DFT results

Calculations on Mn6OF11 (Cm) with r2SCAN+U yield a μ_0M_s of 0.46 T.
With r2SCAN+U, we obtain for O24 P6 Ta3 Ti1 (P1) a μ_0M_s of 0.024 T.
With r2SCAN+rVV10, we obtain for Np1 Pu2 Rb2 Se6 (C2/m) a μ_0M_s of 0.41 T.
Calculations on Br1 I1 O1 U1 (Pc) with r2SCAN+rVV10 yield a μ_0M_s of 0.23 T.
Calculations on Te1 Y5 (Cm) with DFT-r2SCAN yield a μ_0M_s of 0.002 T and a spin polarisation at the Fermi level of -24 %.
With DFT-r2SCAN, we obtain for Co2 Ni1 Ti2 (Cmcm) a μ_0M_s of 0.058 T and a spin polarisation at the Fermi level of -42 %.
Calculations on Ni5RhZn4 (P4/mmm) with DFT-r2SCAN yield a μ_0M_s of 0.19 T and a spin polarisation at the Fermi level of -19 %.
Calculations on Al4 Cr1 Mn1 (P4/mmm) with DFT-r2SCAN yield a μ_0M_s of 0.058 T and a spin polarisation at the Fermi level of 5 %.
With DFT-r2SCAN, we obtain for Na4Sc3PuS8 (R-3m) a μ_0M_s of 0.17 T.
Calculations on Cu2 O15 V6 (P-1) with r2SCAN+U yield a μ_0M_s of 0.087 T and a spin polarisation at the Fermi level of 100 %.
With r2SCAN+U, we obtain for KCeP4O12 (P21/c) a μ_0M_s of 0.046 T.
Calculations on H8 K1 N4 Yb1 (C2/c) with DFT-r2SCAN yield a μ_0M_s of 0.078 T.
Calculations on Np3 Pu1 Rb4 S8 (R-3m) with r2SCAN+rVV10 yield a μ_0M_s of 0.23 T.
With DFT-r2SCAN, we obtain for Ag1 F6 Na1 Rh1 (P4_2nm) a μ_0M_s of 0.092 T and a spin polarisation at the Fermi level of -100 %.
With DFT-r2SCAN, we obtain for O24 P6 Sb1 V3 (P1) a μ_0M_s of 0.054 T.
Calculations on Ir1 Mn1 Mo1 Si1 (F-43m) with DFT-r2SCAN yield a μ_0M_s of 0.45 T and a spin polarisation at the Fermi level of 75 %.
With r2SCAN+U, we obtain for Cr1 Mg1 O4 V1 (Imma) a μ_0M_s of 0.16 T.
Calculations on K3Tl2CaO6 (C2/m) with DFT-r2SCAN yield a μ_0M_s of 0.061 T.
Calculations on Cr1 Mn1 Na2 Se4 (P2/m) with DFT-r2SCAN yield a μ_0M_s of 0.48 T and a spin polarisation at the Fermi level of 100 %.
Calculations on Eu2TeF2 (I4/mmm) with DFT-r2SCAN yield a μ_0M_s of 1.47 T.
With DFT-r2SCAN, we obtain for Co2 Mn1 N1 Ni1 (P4/mmm) a μ_0M_s of 1.62 T and a spin polarisation at the Fermi level of -62 %.
With DFT-r2SCAN, we obtain for As1 Ga1 N1 Sr2 (P2_1/m) a μ_0M_s of 0.040 T and a spin polarisation at the Fermi level of -34 %.
Calculations on NiRh4Pt3 (I4/mmm) with DFT-r2SCAN yield a μ_0M_s of 0.41 T and a spin polarisation at the Fermi level of -9 %.
With r2SCAN+rVV10, we obtain for PaOIBr (R3m) a μ_0M_s of 0.11 T and a spin polarisation at the Fermi level of 100 %.